Computed values

At the r²SCAN level, Rh7Al (space group Fm-3m, No. 225) shows an average QTAIM charge of Rh of -0.30 e and an average QTAIM charge of Al of 2.08 e.
According to r²SCAN, AgPdO2 (space group Pmna) has an average QTAIM charge of Ag of 0.91 e, an average QTAIM charge of Pd of 0.91 e and an average QTAIM charge of O of -0.91 e.
According to r²SCAN, Y5GeP4 (space group I4/m, No. 87) has an average QTAIM charge of Y of 1.81 e, an average QTAIM charge of Ge of -1.69 e and an average QTAIM charge of P of -1.84 e.
At the r²SCAN level, Lu3Ir3Ga8 (space group Immm, No. 71) shows an average QTAIM charge of Lu of 1.67 e, an average QTAIM charge of Ir of -1.32 e and an average QTAIM charge of Ga of -0.13 e.